DFT results

CuMnRh2F12 (P-1) was studied in PET-OMat-S (machine-learned potential) (remark: not the ground state), where its volume of the conventional unit cell equals 207.9 Å³ and its number of atoms in the cell equals 16.
Within HSEsol, Zr$_2$Ir$_3$Cd$_2$ (No. 166) is found to have a volume of the conventional unit cell (hexagonal axes) of 384.1 Å³ and a number of formula units Z of 3.
Hf2ZrIn3 (Cmmm) was studied in OFR2, where its volume of the conventional unit cell equals 252.3 Å³, its number of atoms in the cell equals 12 and its volume per atom equals 21.02 Å³.
cubic K2SnBr6 (Fm-3m) was studied in PET-OMAD-S (machine-learned potential), where its volume of the conventional unit cell (36 atoms) equals 1165 Å³.
Within r2SCAN, Ag$_2$Cu$_7$ (No. 139) is found to have a volume of the conventional unit cell of 230.0 Å³ and a number of atoms in the cell of 18.
KErTe2 (R-3m) was studied in r2SCAN+rVV10, where its volume of the conventional unit cell (hexagonal axes, 12 atoms) equals 410.9 Å³ and its volume per atom equals 34.24 Å³.
Within r2SCAN+rVV10, PtSi$_2$O$_6$ (No. 136) is found to have a volume of the conventional unit cell (Z = 2) of 157.3 Å³.
Within vdW-DF-C09, LaGa$_2$ (No. 74) is found to have a volume of the conventional unit cell of 268.5 Å³ and a number of atoms in the cell of 12.
Within r2SCAN, dhcp lanthanum is found to have a volume of the conventional unit cell of 149.3 Å³, a number of atoms in the cell of 4 and a volume per atom of 37.32 Å³.
Cu$_4$Zn$_2$SiGeS$_4$Te$_4$ (No. 38) was studied in r2SCAN, where its volume of the conventional unit cell equals 715.2 Å³ and its number of atoms in the cell equals 32.
Pd (Fm-3m) was studied in r2SCAN, where its volume of the conventional unit cell equals 60.26 Å³ and its number of atoms in the cell equals 4.
tribarium tungstate (No. 1) was studied in r2SCAN, where its volume of the conventional unit cell equals 975.6 Å³, its number of atoms in the cell equals 60 and its volume per atom equals 16.26 Å³.
Within r2SCAN, BaCrCoP2 (I-4m2) is found to have a volume of the conventional unit cell (Z = 2) of 192.8 Å³.
Within HSE06+D3, C6Cl2N2S4 (P21/c) is found to have a volume of the conventional unit cell (28 atoms) of 500.9 Å³.
Within PBE+U, Gd$_{12}$Co$_4$GaAl (No. 71) is found to have a volume of the conventional unit cell of 919.8 Å³ and a number of formula units Z of 2.
Within r2SCAN+U, Cs$_3$Fe$_5$O$_{10}$ (No. 1) is found to have a volume of the conventional unit cell of 362.5 Å³, a number of formula units Z of 1 and a volume per atom of 20.14 Å³.
Within r2SCAN, Co$_2$Ni$_5$ (No. 12) is found to have a volume of the conventional unit cell of 148.0 Å³ and a number of atoms in the cell of 14.
ZrTa2Nb3 (P4/mmm) was studied in SevenNet-0 (machine-learned potential), where its volume of the conventional unit cell equals 114.2 Å³, its number of formula units Z equals 1 and its volume per atom equals 19.04 Å³.
Ca$_3$AsN (No. 62) was studied in r2SCAN+rVV10, where its volume of the conventional unit cell (20 atoms) equals 422.4 Å³ and its volume per atom equals 21.12 Å³.
Within SevenNet-l3i5 (machine-learned potential), Hf$_4$PdHg (No. 123) is found to have a volume of the conventional unit cell of 123.9 Å³ and a number of atoms in the cell of 6.
RbYCl$_4$ (No. 13) was studied in r2SCAN0, where its volume of the conventional unit cell (Z = 2) equals 412.7 Å³.
Within SevenNet-l3i5+D3(BJ) (machine-learned potential), Sr2TiMnO6 (P4/mmm) (remark: not the ground state) is found to have a volume of the conventional unit cell (Z = 1) of 116.4 Å³ and a volume per atom of 11.64 Å³.
Within PBE+D3(BJ), zincblende gallium antimonide is found to have a volume of the conventional unit cell (8 atoms) of 230.1 Å³.
AgBi2In2Pd (F222) was studied in HSE06, where its volume of the conventional unit cell equals 567.1 Å³, its number of atoms in the cell equals 24 and its volume per atom equals 23.63 Å³.